[HSE06+SOC] KCuZrS3 [Cmcm]: relaxation-time-normalized electrical conductivity of the undoped crystal at 900 K = 0.0013 ×10¹⁸ per Ω m s
[r2SCAN+SOC] Bi1 Sb1 Te1 [Pnma] (remark: The undoped crystal's own electrons and holes change the coefficient by 10 μV/K or more up to 10²⁰ per cm³ at 300 K, up to 10²⁰ at 600 K and up to 10²¹ at 900 K, and the second set's often at heavier doping and lower temperature too. Those values, of which some even have their sign reversed, hang on the overlap, and on giving electrons and holes the same relaxation time. r2SCAN can close a real gap. HSE06 gives these bands no gap): undoped electrical conductivity over relaxation time along the a axis at 300 K = 14 ×10¹⁸ per Ω m s, undoped electrical conductivity over relaxation time along the a axis at 600 K = 20 ×10¹⁸ per Ω m s, undoped electrical conductivity over relaxation time along the a axis at 900 K = 26 ×10¹⁸ per Ω m s, relaxation-time-normalized electrical conductivity of the undoped crystal parallel to the b axis at 300 K = 21 ×10¹⁸ per Ω m s, relaxation-time-normalized electrical conductivity of the undoped crystal parallel to the b axis at 600 K = 30 ×10¹⁸ per Ω m s, relaxation-time-normalized electrical conductivity of the undoped crystal parallel to the b axis at 900 K = 42 ×10¹⁸ per Ω m s
[HSE06+SOC] Mo2Se3S [P3m1]: relaxation-time-normalized electrical conductivity of the undoped crystal at 600 K = 6.1e-05 ×10¹⁸ per Ω m s, relaxation-time-normalized electrical conductivity of the undoped crystal at 900 K = 0.0053 ×10¹⁸ per Ω m s
[r2SCAN+SOC] Al1 Cu2 In1 S4 [I4̄] (remark: The undoped crystal's own electrons and holes change the coefficient by 10 μV/K or more up to 10¹⁸ per cm³ at 900 K, and the second set's often at heavier doping and lower temperature too. Those values hang on the gap, and on giving electrons and holes the same relaxation time. r2SCAN usually makes a gap too narrow. HSE06 gives these bands a gap of 2.06 eV): relaxation-time-normalized electrical conductivity of the undoped crystal at 900 K = 0.0082 ×10¹⁸ per Ω m s
[r2SCAN+SOC] Ag2 As1 Cu1 O4 [P1] (remark: The undoped crystal's own electrons and holes change the coefficient by 10 μV/K or more up to 10¹⁸ per cm³ at 300 K, up to 10²⁰ at 600 K and up to 10²¹ at 900 K, and the second set's often at heavier doping and lower temperature too. Those values, of which some even have their sign reversed, hang on the gap, and on giving electrons and holes the same relaxation time. r2SCAN usually makes a gap too narrow. HSE06 gives these bands a gap of 1.07 eV): undoped electrical conductivity normalised by relaxation time τ (third principal axis, 300 K) = 0.0038 ×10¹⁸ per Ω m s, undoped electrical conductivity normalised by relaxation time τ (third principal axis, 600 K) = 0.24 ×10¹⁸ per Ω m s, undoped electrical conductivity normalised by relaxation time τ (third principal axis, 900 K) = 1.3 ×10¹⁸ per Ω m s
[r2SCAN+SOC] BaCd2Ge2 [I4/mmm] (remark: The undoped crystal's own electrons and holes change the coefficient by 10 μV/K or more up to 10²¹ per cm³ at 300 K, up to 10²¹ at 600 K and up to 10²¹ at 900 K, and the second set's often at heavier doping and lower temperature too. Those values, of which some even have their sign reversed, hang on the overlap, and on giving electrons and holes the same relaxation time. r2SCAN can close a real gap): undoped electrical conductivity over relaxation time along the a axis at 300 K = 220 ×10¹⁸ per Ω m s, undoped electrical conductivity over relaxation time along the a axis at 600 K = 230 ×10¹⁸ per Ω m s, undoped electrical conductivity over relaxation time along the a axis at 900 K = 240 ×10¹⁸ per Ω m s, σc/τ (undoped, 300 K) = 150 ×10¹⁸ per Ω m s, σc/τ (undoped, 600 K) = 170 ×10¹⁸ per Ω m s, σc/τ (undoped, 900 K) = 190 ×10¹⁸ per Ω m s
[r2SCAN+SOC] Ag2 In2 S6 Si1 [Cc]: relaxation-time-normalized electrical conductivity of the undoped crystal at 900 K = 0.00090 ×10¹⁸ per Ω m s
[r2SCAN+SOC] Ge2 Lu2 Mg1 [P4/mbm] (remark: The undoped crystal's own electrons and holes change the coefficient by 10 μV/K or more up to 10²¹ per cm³ at 300 K, up to 10²¹ at 600 K and up to 10²¹ at 900 K, and the second set's often at heavier doping and lower temperature too. Those values hang on the overlap, and on giving electrons and holes the same relaxation time. r2SCAN can close a real gap. HSE06 gives these bands no gap): relaxation-time-normalized electrical conductivity of the undoped crystal at 300 K = 170 ×10¹⁸ per Ω m s, relaxation-time-normalized electrical conductivity of the undoped crystal at 600 K = 170 ×10¹⁸ per Ω m s, relaxation-time-normalized electrical conductivity of the undoped crystal at 900 K = 170 ×10¹⁸ per Ω m s
[r2SCAN+SOC] Cu2HgSiSe4 [I-42m] (remark: The undoped crystal's own electrons and holes change the coefficient by 10 μV/K or more up to 10¹⁸ per cm³ at 300 K, up to 10¹⁹ at 600 K and up to 10²⁰ at 900 K, and the second set's often at heavier doping and lower temperature too. Those values, of which some even have their sign reversed, hang on the gap, and on giving electrons and holes the same relaxation time. r2SCAN usually makes a gap too narrow. HSE06 gives these bands a gap of 0.88 eV): relaxation-time-normalized electrical conductivity of the undoped crystal at 300 K = 0.029 ×10¹⁸ per Ω m s, relaxation-time-normalized electrical conductivity of the undoped crystal at 600 K = 0.51 ×10¹⁸ per Ω m s, relaxation-time-normalized electrical conductivity of the undoped crystal at 900 K = 1.7 ×10¹⁸ per Ω m s
[r2SCAN+SOC] BeSiP2 [I-42d]: relaxation-time-normalized electrical conductivity of the undoped crystal at 900 K = 0.0021 ×10¹⁸ per Ω m s
[HSE06+SOC] LiSrSb [Pnma]: undoped electrical conductivity over relaxation time along the a axis at 600 K = 0.00021 ×10¹⁸ per Ω m s, undoped electrical conductivity over relaxation time along the a axis at 900 K = 0.010 ×10¹⁸ per Ω m s, relaxation-time-normalized electrical conductivity of the undoped crystal parallel to the b axis at 600 K = 0.00025 ×10¹⁸ per Ω m s, relaxation-time-normalized electrical conductivity of the undoped crystal parallel to the b axis at 900 K = 0.013 ×10¹⁸ per Ω m s, σc/τ (undoped, 600 K) = 0.00014 ×10¹⁸ per Ω m s, σc/τ (undoped, 900 K) = 0.0082 ×10¹⁸ per Ω m s
[r2SCAN+SOC] Hf1 Mg2 N4 Zr1 [P2/m]: conductivity-to-relaxation-time ratio (undoped, most conductive direction, 900 K) = 0.0016 ×10¹⁸ per Ω m s, second-largest eigenvalue of the σ/τ tensor at zero doping and 900 K = 0.0016 ×10¹⁸ per Ω m s, undoped electrical conductivity normalised by relaxation time τ (third principal axis, 900 K) = 0.0015 ×10¹⁸ per Ω m s
[HSE06+SOC] As2 Au1 La2 O1 [C2/m]: conductivity-to-relaxation-time ratio (undoped, most conductive direction, 300 K) = 0.021 ×10¹⁸ per Ω m s, conductivity-to-relaxation-time ratio (undoped, most conductive direction, 600 K) = 0.71 ×10¹⁸ per Ω m s, conductivity-to-relaxation-time ratio (undoped, most conductive direction, 900 K) = 2.7 ×10¹⁸ per Ω m s, second-largest eigenvalue of the σ/τ tensor at zero doping and 300 K = 0.011 ×10¹⁸ per Ω m s, second-largest eigenvalue of the σ/τ tensor at zero doping and 600 K = 0.52 ×10¹⁸ per Ω m s, second-largest eigenvalue of the σ/τ tensor at zero doping and 900 K = 2.5 ×10¹⁸ per Ω m s
[r2SCAN+SOC] CuAuS4 [P2/c] (remark: The undoped crystal's own electrons and holes change the coefficient by 10 μV/K or more up to 10¹⁸ per cm³ at 300 K, up to 10¹⁹ at 600 K and up to 10²⁰ at 900 K, and the second set's often at heavier doping and lower temperature too. Those values, of which some even have their sign reversed, hang on the gap, and on giving electrons and holes the same relaxation time. r2SCAN usually makes a gap too narrow. HSE06 gives these bands a gap of 0.71 eV): relaxation-time-normalized electrical conductivity of the undoped crystal at 300 K = 0.043 ×10¹⁸ per Ω m s, relaxation-time-normalized electrical conductivity of the undoped crystal at 600 K = 0.96 ×10¹⁸ per Ω m s, relaxation-time-normalized electrical conductivity of the undoped crystal at 900 K = 3.7 ×10¹⁸ per Ω m s
[HSE06+SOC] Cd2 Ge1 P4 Sn1 [I4̄]: undoped electrical conductivity over relaxation time along the a axis at 900 K = 0.00057 ×10¹⁸ per Ω m s, σc/τ (undoped, 900 K) = 0.00060 ×10¹⁸ per Ω m s
[r2SCAN+SOC] Ba1 Mg1 P2 Sr1 [Cmc2₁]: undoped electrical conductivity over relaxation time along the a axis at 900 K = 0.0034 ×10¹⁸ per Ω m s, relaxation-time-normalized electrical conductivity of the undoped crystal parallel to the b axis at 900 K = 0.00082 ×10¹⁸ per Ω m s, σc/τ (undoped, 900 K) = 0.0014 ×10¹⁸ per Ω m s
[r2SCAN+SOC] Cd1 Hg1 Mg2 Se4 [I4̄2m]: undoped electrical conductivity over relaxation time along the a axis at 900 K = 0.00075 ×10¹⁸ per Ω m s, σc/τ (undoped, 900 K) = 0.00063 ×10¹⁸ per Ω m s
[r2SCAN+SOC] Ag1 Al1 Hg2 Te4 [I4̄2m] (remark: The undoped crystal's own electrons and holes change the coefficient by 10 μV/K or more up to 10¹⁸ per cm³ at 600 K and up to 10¹⁹ at 900 K, and the second set's often at heavier doping and lower temperature too. Those values, of which some even have their sign reversed, hang on the gap, and on giving electrons and holes the same relaxation time. r2SCAN usually makes a gap too narrow. HSE06 gives these bands a gap of 0.74 eV): undoped electrical conductivity over relaxation time along the a axis at 300 K = 0.0014 ×10¹⁸ per Ω m s, undoped electrical conductivity over relaxation time along the a axis at 600 K = 0.11 ×10¹⁸ per Ω m s, undoped electrical conductivity over relaxation time along the a axis at 900 K = 0.54 ×10¹⁸ per Ω m s, σc/τ (undoped, 300 K) = 0.0013 ×10¹⁸ per Ω m s, σc/τ (undoped, 600 K) = 0.099 ×10¹⁸ per Ω m s, σc/τ (undoped, 900 K) = 0.50 ×10¹⁸ per Ω m s
[r2SCAN+SOC] Li2 O2 Pd1 [Immm]: undoped electrical conductivity over relaxation time along the a axis at 900 K = 0.0019 ×10¹⁸ per Ω m s, relaxation-time-normalized electrical conductivity of the undoped crystal parallel to the b axis at 900 K = 0.00030 ×10¹⁸ per Ω m s, σc/τ (undoped, 900 K) = 0.0010 ×10¹⁸ per Ω m s
[HSE06+SOC] antiperovskite Ni₃InN: relaxation-time-normalized electrical conductivity of the undoped crystal at 300 K = 300 ×10¹⁸ per Ω m s, relaxation-time-normalized electrical conductivity of the undoped crystal at 600 K = 300 ×10¹⁸ per Ω m s, relaxation-time-normalized electrical conductivity of the undoped crystal at 900 K = 300 ×10¹⁸ per Ω m s
[r2SCAN+SOC] Cu1 In1 O3 S1 Sr2 [P4/nmm] (remark: The undoped crystal's own electrons and holes change the coefficient by 10 μV/K or more up to 10¹⁸ per cm³ at 900 K, and the second set's often at heavier doping and lower temperature too. Those values hang on the gap, and on giving electrons and holes the same relaxation time. r2SCAN usually makes a gap too narrow. HSE06 gives these bands a gap of 2.00 eV): relaxation-time-normalized electrical conductivity of the undoped crystal at 600 K = 6.7e-05 ×10¹⁸ per Ω m s, relaxation-time-normalized electrical conductivity of the undoped crystal at 900 K = 0.0051 ×10¹⁸ per Ω m s
[HSE06+SOC] Ca1 Sn1 Sr1 [Pnma]: relaxation-time-normalized electrical conductivity of the undoped crystal at 300 K = 7.3e-06 ×10¹⁸ per Ω m s, relaxation-time-normalized electrical conductivity of the undoped crystal at 600 K = 0.0098 ×10¹⁸ per Ω m s, relaxation-time-normalized electrical conductivity of the undoped crystal at 900 K = 0.14 ×10¹⁸ per Ω m s
[HSE06+SOC] Ba2 Sn1 [Pnma]: σc/τ (undoped, 300 K) = 0.00034 ×10¹⁸ per Ω m s, σc/τ (undoped, 600 K) = 0.041 ×10¹⁸ per Ω m s, σc/τ (undoped, 900 K) = 0.28 ×10¹⁸ per Ω m s
[r2SCAN+SOC] Ga3 In1 N4 [P3m1] (remark: The undoped crystal's own electrons and holes change the coefficient by 10 μV/K or more up to 10¹⁸ per cm³ at 900 K, and the second set's often at heavier doping and lower temperature too. Those values hang on the gap, and on giving electrons and holes the same relaxation time. r2SCAN usually makes a gap too narrow. HSE06 gives these bands a gap of 1.85 eV): undoped electrical conductivity over relaxation time along the a axis at 600 K = 0.00023 ×10¹⁸ per Ω m s, undoped electrical conductivity over relaxation time along the a axis at 900 K = 0.012 ×10¹⁸ per Ω m s, σc/τ (undoped, 600 K) = 0.00022 ×10¹⁸ per Ω m s, σc/τ (undoped, 900 K) = 0.011 ×10¹⁸ per Ω m s
[r2SCAN+SOC] Ba2 Ga1 O1 Sb1 [P2₁/m] (remark: The undoped crystal's own electrons and holes change the coefficient by 10 μV/K or more up to 10¹⁹ per cm³ at 600 K and up to 10²⁰ at 900 K, and the second set's often at heavier doping and lower temperature too. Those values, of which some even have their sign reversed, hang on the gap, and on giving electrons and holes the same relaxation time. r2SCAN usually makes a gap too narrow. HSE06 gives these bands a gap of 0.51 eV): undoped electrical conductivity normalised by relaxation time τ (third principal axis, 300 K) = 0.00098 ×10¹⁸ per Ω m s, undoped electrical conductivity normalised by relaxation time τ (third principal axis, 600 K) = 0.071 ×10¹⁸ per Ω m s, undoped electrical conductivity normalised by relaxation time τ (third principal axis, 900 K) = 0.35 ×10¹⁸ per Ω m s
[HSE06+SOC] Na2 Pd1 Se2 [Cmc2₁]: undoped electrical conductivity over relaxation time along the a axis at 900 K = 0.0021 ×10¹⁸ per Ω m s, relaxation-time-normalized electrical conductivity of the undoped crystal parallel to the b axis at 900 K = 0.00035 ×10¹⁸ per Ω m s, σc/τ (undoped, 900 K) = 0.00076 ×10¹⁸ per Ω m s
[HSE06+SOC] As2 Ca1 Cd2 [P3̄m1]: undoped electrical conductivity over relaxation time along the a axis at 600 K = 0.00062 ×10¹⁸ per Ω m s, undoped electrical conductivity over relaxation time along the a axis at 900 K = 0.021 ×10¹⁸ per Ω m s, σc/τ (undoped, 600 K) = 0.00036 ×10¹⁸ per Ω m s, σc/τ (undoped, 900 K) = 0.011 ×10¹⁸ per Ω m s
[HSE06+SOC] Au1 In1 Se3 Sn1 [Cmcm]: σc/τ (undoped, 300 K) = 1.4e-05 ×10¹⁸ per Ω m s, σc/τ (undoped, 600 K) = 0.016 ×10¹⁸ per Ω m s, σc/τ (undoped, 900 K) = 0.20 ×10¹⁸ per Ω m s
[HSE06+SOC] Ni2In-type CaH₂: undoped electrical conductivity over relaxation time along the a axis at 900 K = 0.0010 ×10¹⁸ per Ω m s, σc/τ (undoped, 900 K) = 0.00040 ×10¹⁸ per Ω m s
[r2SCAN+SOC] As4 Ni2 Pd2 Ti2 Zr1 [Pm] (remark: The undoped crystal's own electrons and holes change the coefficient by 10 μV/K or more up to 10²⁰ per cm³ at 300 K, up to 10²¹ at 600 K and up to 10²¹ at 900 K, and the second set's often at heavier doping and lower temperature too. Those values, of which some even have their sign reversed, hang on the overlap, and on giving electrons and holes the same relaxation time. r2SCAN can close a real gap): conductivity-to-relaxation-time ratio (undoped, most conductive direction, 300 K) = 25 ×10¹⁸ per Ω m s, conductivity-to-relaxation-time ratio (undoped, most conductive direction, 600 K) = 31 ×10¹⁸ per Ω m s, conductivity-to-relaxation-time ratio (undoped, most conductive direction, 900 K) = 37 ×10¹⁸ per Ω m s, second-largest eigenvalue of the σ/τ tensor at zero doping and 300 K = 18 ×10¹⁸ per Ω m s, second-largest eigenvalue of the σ/τ tensor at zero doping and 600 K = 24 ×10¹⁸ per Ω m s, second-largest eigenvalue of the σ/τ tensor at zero doping and 900 K = 29 ×10¹⁸ per Ω m s
[HSE06+SOC] Ba2 In1 Te5 Y1 [Cmc2₁]: relaxation-time-normalized electrical conductivity of the undoped crystal at 600 K = 5.4e-05 ×10¹⁸ per Ω m s, relaxation-time-normalized electrical conductivity of the undoped crystal at 900 K = 0.0042 ×10¹⁸ per Ω m s
[r2SCAN+SOC] Nb3TeCl7 [P-3m1] (remark: The undoped crystal's own electrons and holes change the coefficient by 10 μV/K or more up to 10¹⁸ per cm³ at 600 K and up to 10²⁰ at 900 K, and the second set's often at heavier doping and lower temperature too. Those values, of which some even have their sign reversed, hang on the gap, and on giving electrons and holes the same relaxation time. r2SCAN usually makes a gap too narrow. HSE06 gives these bands a gap of 1.57 eV; The holes are so heavy that they may hop rather than move in bands, which the calculation assumes): undoped electrical conductivity over relaxation time along the a axis at 600 K = 0.0021 ×10¹⁸ per Ω m s, undoped electrical conductivity over relaxation time along the a axis at 900 K = 0.043 ×10¹⁸ per Ω m s, σc/τ (undoped, 600 K) = 0.00089 ×10¹⁸ per Ω m s, σc/τ (undoped, 900 K) = 0.017 ×10¹⁸ per Ω m s